DFT results

PBEsol+DMFT predicts that Co5Cu3 [R-3m] (under biaxial strain of +0.75% in the (0001) plane) has a Sommerfeld coefficient γ of 178.56 mJ/(mol K²).